Computed values

tetragonal ScNbNi₁₄ in No. 123 by r2SCAN -> energy above hull 47 meV/atom, cohesive energy 4.85 eV/atom, states at Fermi level 1.05 per eV per atom, unenhanced Sommerfeld coefficient 39.8 mJ/(mol K²), density 8.75 g/cm³
tetragonal Sr₂Pt₄Ga₃P in No. 115 by r2SCAN -> energy above hull 64 meV/atom, cohesive energy 4.75 eV/atom, states at Fermi level 0.41 per eV per atom, unenhanced Sommerfeld coefficient 9.6 mJ/(mol K²), density 10.26 g/cm³, formation energy with spin-orbit coupling -0.904 eV/atom
cubic Ba₂InIrO₆ in No. 225 by r2SCAN -> energy above hull 0.0 meV/atom, cohesive energy 5.13 eV/atom, states at Fermi level 0.41 per eV per atom, unenhanced Sommerfeld coefficient 9.8 mJ/(mol K²), density 8.09 g/cm³, formation energy with spin-orbit coupling -2.082 eV/atom
Sr2Ag7 in Cmcm by r2SCAN -> energy above hull 20 meV/atom, cohesive energy 2.83 eV/atom, states at Fermi level 0.35 per eV per atom, unenhanced Sommerfeld coefficient 7.47 mJ/(mol K²), density 7.85 g/cm³
orthorhombic KVO₃ (potassium vanadium trioxide) in No. 57 by r2SCAN, harmonic, at constant volume -> harmonic heat capacity at 298 K by r2SCAN 95.5 J/(mol K)
CaRhGa in P4/nmm by r2SCAN -> energy above hull 0.0 meV/atom, cohesive energy 4.22 eV/atom, states at Fermi level 0.25 per eV per atom, unenhanced Sommerfeld coefficient 1.74 mJ/(mol K²), density 5.60 g/cm³
tetragonal NbO (niobium(II) oxide) in No. 129 by PBEsol+DMFT -> electronic heat capacity coefficient γ 4.122 mJ/(mol K²) [measured: NbO (ordered defect NaCl, Pm-3m): Sommerfeld coefficient 2.48 mJ/(mol K²)]
orthorhombic HfIrNi in No. 63 by PBEsol+DMFT -> electronic heat capacity coefficient γ 6.402 mJ/(mol K²)